{"formula": "Ge3As4", "sg": "P63", "xc": "SevenNet-0 (machine-learned potential)", "cell volume V (Z = 2) [Å³]": 390.6}
{"formula": "ZrTiHfS3Se3", "sg": "R3, #146", "xc": "rev-vdW-DF2", "cell volume V (hexagonal axes, 27 atoms) [Å³]": 606.5}
{"formula": "Ni6SbSe2", "sg": "I4mm, #107", "xc": "PET-OMat-S (machine-learned potential)", "cell volume V (18 atoms) [Å³]": 255.1}
{"formula": "W3Cr5", "sg": "Amm2", "xc": "GGA-PBEsol", "cell volume V [Å³]": 416.6, "number of formula units Z": 4}